Computed values

According to DFT-PBEsol, orthorhombic Rh2 Ti1 [Cmmm] has a mean density of states in a window of roughly ±0.2 eV centred on EF of 0.691 states/eV per atom. According to AM05+SOC, tetragonal Al3 Mg1 Sr1 [I-4m2] has a mean density of states in a window of roughly ±0.2 eV centred on EF of 0.275 states/eV per atom. At the DFT-PBEsol level, full-Heusler MnCo2Al (under biaxial strain of +1.6% in the (110) plane) shows a mean density of states in a window of roughly ±0.2 eV centred on EF of 0.552 states/eV per atom, an average electron speed at the Fermi level of 1.520 10⁵ m/s, a largest local spin magnetic moment μ_spin of 2.639 μB, an E_strained − E_unstrained of 7.495 meV per atom and an average in-plane stress (σxx + σyy)/2 (tensile > 0) of 6.535 GPa. According to HSE03, tetragonal Ni1 Ru2 Ti1 [P4/mmm] has a mean density of states in a window of roughly ±0.2 eV centred on EF of 0.775 states/eV per atom and an average electron speed at the Fermi level of 4.915 10⁵ m/s. At the DFT (r2SCAN) level, tetragonal Co4 Ge1 Mg3 [P4/mmm] (10 GPa) shows a mean density of states in a window of roughly ±0.2 eV centred on EF of 0.396 states/eV per atom, a spin polarisation of the electronic states near the Fermi level of 24.93 % and a largest local spin magnetic moment μ_spin of 1.360 μB. At the DFT (r2SCAN) level, tetragonal As1 Cu4 [I4/m] (-1.2% uniaxial strain parallel to [110]) shows a mean density of states in a window of roughly ±0.2 eV centred on EF of 0.285 states/eV per atom, an E_strained − E_unstrained of 0.462 meV per atom and a σ_uniaxial (tensile > 0) of -1.023 GPa. According to DFT-PBEsol, the (110) surface plane of orthorhombic Co1 Ge1 Ni1 Si1 [Pmm2] (4.4 Å slab) has a mean density of states in a window of roughly ±0.2 eV centred on EF of 0.920 states/eV per atom. According to v2-sregTM, Sc2TiN3 [P-3m1] (on the lattice of Sc2HfN3) has a mean density of states in a window of roughly ±0.2 eV centred on EF of 0.259 states/eV per atom. According to PBEsol+SOC, trigonal Co3 Fe2 Ge1 [P-3m1] (uniaxially strained by -3% along [0001], zero transverse strain) has a mean density of states in a window of roughly ±0.2 eV centred on EF of 0.888 states/eV per atom, a largest local spin magnetic moment μ_spin of 2.753 μB and a maximum absolute local orbital moment of 0.061 μB. At the DFT (r2SCAN) level, tetragonal Cu1 Hf2 Sb3 [P-4m2] shows a mean density of states in a window of roughly ±0.2 eV centred on EF of 0.482 states/eV per atom. According to hybrid DFT (HSE06), tetragonal Al1 Ti2 W1 [P4_2/mmc] has a mean density of states in a window of roughly ±0.2 eV centred on EF of 1.204 states/eV per atom. At the r²SCAN+SOC level, monoclinic Pt1 Te5 [P2/m] shows a mean density of states in a window of roughly ±0.2 eV centred on EF of 0.231 states/eV per atom. According to DFT-PBEsol, CaRhCl6 [R-3] has a mean density of states in a window of roughly ±0.2 eV centred on EF of 0.745 states/eV per atom. At the optPBE-vdW level, orthorhombic Pt2 Ta1 W3 [Cmmm] shows a mean density of states in a window of roughly ±0.2 eV centred on EF of 0.596 states/eV per atom. At the DFT (r2SCAN) level, the (0001) surface plane of hexagonal Co3 Ti4 [P6_3/m] (4.2 Å slab) shows a mean density of states in a window of roughly ±0.2 eV centred on EF of 0.984 states/eV per atom. At the DFT (r2SCAN) level, orthorhombic Mo1 Sn1 V2 [Ama2] ((010)-plane biaxial strain: +1.5%, cell clamped out of plane) (remark: doubtful: the average over energy may be far from the value at the Fermi level itself, and can even change the other way) shows a mean density of states in a window of roughly ±0.2 eV centred on EF of 0.534 states/eV per atom. At the DFT-PBEsol level, V6Ni3Pt [Amm2] (at 8 GPa) shows a mean density of states in a window of roughly ±0.2 eV centred on EF of 0.940 states/eV per atom. According to hybrid DFT (HSE06), orthorhombic Ba1 Ir1 Rh1 [Imma] has a mean density of states in a window of roughly ±0.2 eV centred on EF of 0.594 states/eV per atom, a Voigt–Reuss–Hill shear modulus of 45.09 GPa, a VRH-averaged elastic modulus E of 120.7 GPa, a ν (Hill average) of 0.338, a longitudinal acoustic velocity (polycrystalline average) of 3.924 km/s and a vt (polycrystal) of 1.941 km/s. According to r²SCAN+SOC, tetragonal In1 Sn1 [P4/mmm] (+2% uniaxial strain parallel to [100]) has a mean density of states in a window of roughly ±0.2 eV centred on EF of 0.498 states/eV per atom and an average electron speed at the Fermi level of 11.64 10⁵ m/s. At the DFT-PBEsol level, rhombohedral Mg2 Rh3 Sc2 [R-3m] shows a mean density of states in a window of roughly ±0.2 eV centred on EF of 0.443 states/eV per atom, a Voigt–Reuss–Hill shear modulus of 40.29 GPa, a VRH-averaged elastic modulus E of 106.7 GPa, a C11 of 168.7 GPa, a C12 of 79.77 GPa and a C13 of 67.32 GPa. At the hybrid DFT (HSE06) level, monoclinic In4 Sn1 [C2/m] (under biaxial strain of -1.5% in the (001) plane) shows a mean density of states in a window of roughly ±0.2 eV centred on EF of 0.417 states/eV per atom and an average in-plane stress (σxx + σyy)/2 (tensile > 0) of -1.690 GPa. At the OFR2 level, Cu3Au-type NbIr3 (+1% uniaxial strain parallel to [111]) shows a mean density of states in a window of roughly ±0.2 eV centred on EF of 0.384 states/eV per atom, an average electron speed at the Fermi level of 6.196 10⁵ m/s, an E_strained − E_unstrained of 2.698 meV per atom and a σ_uniaxial (tensile > 0) of 6.101 GPa. According to DFT (r2SCAN), rhombohedral Mo1 Nb1 P3 Ta1 [R3] has a mean density of states in a window of roughly ±0.2 eV centred on EF of 0.423 states/eV per atom. According to TASK, monoclinic As2 Ba1 [P2_1/m] (in the CaAs2 lattice) (remark: doubtful: a control may not isolate what it is meant to, or may not be quite as described) has a mean density of states in a window of roughly ±0.2 eV centred on EF of 0.108 states/eV per atom. According to DFT (r2SCAN), orthorhombic C1 Co1 Ir1 Mg1 Ru1 [Pmmm] has a mean density of states in a window of roughly ±0.2 eV centred on EF of 0.543 states/eV per atom, a Voigt–Reuss–Hill shear modulus of 139.0 GPa, a VRH-averaged elastic modulus E of 349.4 GPa, a ν (Hill average) of 0.257, a longitudinal acoustic velocity (polycrystalline average) of 6.354 km/s and a vt (polycrystal) of 3.635 km/s. At the r²SCAN+SOC level, orthorhombic As4 Ir1 Ni1 Ru2 Sr2 [C222] (under biaxial strain of -1.2% in the (010) plane) shows a mean density of states in a window of roughly ±0.2 eV centred on EF of 0.513 states/eV per atom, an E_strained − E_unstrained of 2.689 meV per atom and an average in-plane stress (σxx + σyy)/2 (tensile > 0) of -1.906 GPa. At the SOGGA level, monoclinic K1 N4 Rb1 [C2/m] shows a mean density of states in a window of roughly ±0.2 eV centred on EF of 0.579 states/eV per atom. According to mBEEF, LuAl2Si2 [P-3m1] (+0.8% biaxial strain in the (0001) plane) has a mean density of states in a window of roughly ±0.2 eV centred on EF of 0.271 states/eV per atom, an E_strained − E_unstrained of 1.492 meV per atom and an average in-plane stress (σxx + σyy)/2 (tensile > 0) of 2.020 GPa. According to DFT-PBEsol, the (100) surface plane of tetragonal B1 Nb1 V1 [I4/mmm] (4.9 Å slab) has a mean density of states in a window of roughly ±0.2 eV centred on EF of 1.053 states/eV per atom. According to OFR2, monoclinic Pb1 S1 Se1 Zn1 [P2/m] has a mean density of states in a window of roughly ±0.2 eV centred on EF of 0.199 states/eV per atom. According to DFT-PBEsol, orthorhombic In1 La2 Si1 [Amm2] has a mean density of states in a window of roughly ±0.2 eV centred on EF of 1.011 states/eV per atom, an average electron speed at the Fermi level of 2.289 10⁵ m/s, a Voigt–Reuss–Hill shear modulus of 27.68 GPa, a VRH-averaged elastic modulus E of 71.82 GPa, a directionally averaged bare plasma frequency of 2.700 eV and a product of resistivity and electron mean free path, averaged over directions of 19.03 10⁻¹⁶ Ω m². According to AM05, Ti3FeTe6 [R-3] has a mean density of states in a window of roughly ±0.2 eV centred on EF of 0.739 states/eV per atom.